Formula & Symmetry & Functional & Result \\
\hline
La₂HfZrO₇ & Cm & r²SCAN & unit cell volume (22 atoms) 399.2 Å³ \\
Ga₃AlP₃As & Cm & PBE & unit cell volume 344.3 Å³; number of formula units Z 2 \\
Y₂Cr₂Al₂O₉ & Pbam & PBE+U & unit cell volume 374.4 Å³; number of atoms in the cell 30; volume per atom 12.48 Å³ \\
Rb4AuBr3 & Cmmm & PBEsol & unit cell volume 644.2 Å³; number of formula units Z 2 \\
Y₃Mg₄In₇Sn₄N₁₈ & P3 & r²SCAN & unit cell volume 535.7 Å³; number of formula units Z 1 \\
LaInCaTe₃ & Cmcm & r²SCAN & unit cell volume (Z = 4) 939.8 Å³; volume per atom 39.16 Å³ \\
Rb2RaSiS4 & I-42m & r²SCAN+rVV10 & unit cell volume 466.2 Å³; number of atoms in the cell 16 \\
Tb₃P₂S & Immm & r²SCAN+rVV10 & unit cell volume 267.2 Å³; number of atoms in the cell 12; volume per atom 22.27 Å³ \\
ZrTaC₂ & R3̄m & PBEsol & unit cell volume (hexagonal axes, 12 atoms) 140.8 Å³ \\
BaSrCu₃O₅ & Amm2 & SOGGA & unit cell volume 274.9 Å³; number of atoms in the cell 20 \\
Pb₂CdS₃ & Cmcm & PET-OMAD-S (machine-learned potential) & unit cell volume (24 atoms) 572.0 Å³ \\
CeCuOS & P4/nmm & MACE-MPA-0 (machine-learned potential) & unit cell volume 131.1 Å³; number of atoms in the cell 8; volume per atom 16.39 Å³ \\